{"compound": "MnSn3", "space_group": "P-1", "method": "r²SCAN", "distance between the nearest manganese and tin atoms [Å]": 2.80}
{"compound": "Ni2Pd3Zn", "space_group": "Cmmm", "method": "r²SCAN", "distance between the nearest palladium and zinc atoms [Å]": 2.56, "distance between the nearest nickel and palladium atoms [Å]": 2.57}
{"compound": "Ca2Y3Pt2", "space_group": "C2/m", "method": "r²SCAN", "distance between the nearest yttrium and platinum atoms [Å]": 2.85, "distance between the nearest calcium and platinum atoms [Å]": 3.07}
{"compound": "BaMgMo2O8", "space_group": "P-3m1", "method": "r²SCAN", "distance between the nearest molybdenum and oxygen atoms [Å]": 1.75, "distance between the nearest magnesium and oxygen atoms [Å]": 2.06, "distance between the nearest barium and oxygen atoms [Å]": 2.79}
{"compound": "BiGa2CrO6", "space_group": "C2/c", "method": "r2SCAN+U", "distance between the nearest gallium and oxygen atoms [Å]": 1.84, "distance between the nearest chromium and oxygen atoms [Å]": 1.98, "distance between the nearest bismuth and oxygen atoms [Å]": 2.12}
{"compound": "KMg2AlF8", "space_group": "C2/m", "method": "r²SCAN", "distance between the nearest aluminum and fluorine atoms [Å]": 1.78, "distance between the nearest magnesium and fluorine atoms [Å]": 1.93, "distance between the nearest potassium and fluorine atoms [Å]": 2.56}
{"compound": "LaCe3Ac4N8", "space_group": "R-3m", "method": "r²SCAN", "distance between the nearest cerium and nitrogen atoms [Å]": 2.56, "distance between the nearest lanthanum and nitrogen atoms [Å]": 2.63, "distance between the nearest actinium and nitrogen atoms [Å]": 2.70}
{"compound": "Ti5NbZn6", "space_group": "Immm", "method": "r²SCAN", "distance between the nearest titanium and zinc atoms [Å]": 2.77, "distance between the nearest niobium and zinc atoms [Å]": 2.79}
{"compound": "MgRu6P4", "space_group": "P-6m2", "method": "r²SCAN", "distance between the nearest ruthenium and phosphorus atoms [Å]": 2.30, "distance between the nearest magnesium and phosphorus atoms [Å]": 2.85}
{"compound": "Ni2PtSe4", "space_group": "P-1", "method": "r²SCAN", "distance between the nearest nickel and selenium atoms [Å]": 2.33, "distance between the nearest platinum and selenium atoms [Å]": 2.54}
{"compound": "CoPtCu", "space_group": "Pmmn", "method": "r²SCAN", "first-neighbor distance r(Co–Co) [Å]": 2.49, "first-neighbor distance r(Cu–Cu) [Å]": 2.53, "distance between the nearest cobalt and platinum atoms [Å]": 2.60}
{"compound": "BaPb5S6", "space_group": "C2/m", "method": "r2SCAN+rVV10", "distance between the nearest lead and sulfur atoms [Å]": 2.90, "distance between the nearest barium and sulfur atoms [Å]": 3.08}